Formula; Symmetry; Case; Theory; Electronic specific-heat coefficient γ [mJ/(mol K²)]
CoSn8; P-62m; -; PBEsol+DMFT; 13.545
CoCuNi2; P4/mmm; -; PBEsol+DMFT; 78.48
ordered Zr1.5Ti0.5Ge; Fmm2; -; PBEsol+DMFT; 4.647
NiSn2; Fm-3m; -; PBEsol+DMFT; 3.183
CuLa4O7; C2/m; uniaxial strain ∥ [100]: -1.6%; PBEsol+DMFT; 2.44
Hf2NbS5Te; P3m1; -; PBEsol+DMFT; 9.099
Cu2STe3V; Cm; -; PBEsol+DMFT; 12.768
ClSV; C2/m; uniaxial strain ∥ [010]: -0.8%; PBEsol+DMFT; 12.219
titanium(II) sulfide (TiS); P-6m2; -; PBEsol+DMFT; 0.802
orthorhombic IrV; -; -; PBEsol+DMFT; 4.738
NbPd2W; Pmmm; -; PBEsol+DMFT; 5.840
Al4Co5NiTi2; I4/mmm; uniaxial strain ∥ [001]: +0.5%; PBEsol+DMFT; 31.50
CoCu8; I4/mmm; -; PBEsol+DMFT; 64.863
AlMn2; P-62m; -; PBEsol+DMFT; 44.76
S3Se7Sn3V2; P3m1; -; PBEsol+DMFT; 115.52
Al5Ti; C2/m; -; PBEsol+DMFT; 11.922
Ca2NiC2; P-3m1; (010) surface, 4.4 Å film; PBEsol+DMFT; 8.220
Al3RuTa2; P63/mmc; -; PBEsol+DMFT; 11.064
Bi3O9ScV2; C2/m; -; PBEsol+DMFT; 59.15
B11 AuTi; P4/nmm; -; PBEsol+DMFT; 2.940
HfNi4P2; P42/mnm; -; PBEsol+DMFT; 18.200
D022 niobium trialuminide (NbAl3); -; -; PBEsol+DMFT; 1.716
NbSe4Y; C2/c; -2% equibiaxial strain in (010); PBEsol+DMFT; 0.294
MoOsTa2; Fm-3m; -; PBEsol+DMFT; 3.024